First-principles data

## FeCa$_2$Li$_4$SiO$_8$ in P-42m
r²SCAN+U results
remark: the magnetic order is undecided
magnetic moment: 4.0 μB/formula unit

## NiWF6 in R-3
r²SCAN results
net magnetic moment: 0.00 μB/formula unit

## RhV in Pm-3m
vdW-DF-cx+SOC results
net magnetisation per formula unit: 1.62 μ_B

## MnLi$_2$SiSe$_4$ in I-42m
MS2 results
remark: another spin order may be lower
total magnetization: 5.00 μB per formula unit

## ZnLa$_2$O$_2$I$_4$ in P-4m2
r²SCAN+D4 results
magnetic moment per formula unit: 0.00 μB

## Be$_5$Ge$_2$Si$_3$N$_{10}$ in P-4m2
HSE results
magnetic moment: 0.00 μB per formula unit

## Ga$_3$PtLa$_3$ in Imm2
r²SCAN results
magnetic moment: 0.43 μB/formula unit

## RbCuCl4 in C2/c
r²SCAN results
total spin moment per formula unit: 0.00 μB

## Cs2AgSbI6 in Fm-3m
r²SCAN results
total spin moment: 0.00 μB/formula unit

## SnFe$_6$K$_6$Si$_{17}$O$_{48}$ in P1
r²SCAN+U results
net magnetisation per formula unit: 0.00 μ_B

## Sn$_2$MnCdO$_6$ in R3
r²SCAN results
magnetic moment per formula unit: 0.00 μB

## orthorhombic GaLiS$_2$
r²SCAN results
net magnetisation per formula unit: 0.00 μ_B

## NpAc$_3$O$_6$Cl$_3$ in P6$_3$/m
r²SCAN results
total magnetic moment per formula unit: 0.00 μB

## Re$_2$O$_3$ in R-3c
GGA-PBE results
net magnetisation per formula unit: 0.00 μ_B

## TaRuSr$_2$O$_6$ in P4/mmm
GGA-PBEsol results
total spin moment: 1.03 μB per formula unit

## BeBaSi$_2$Te$_6$ in P1
GGA-PBEsol results
total spin moment: 0.00 μB per formula unit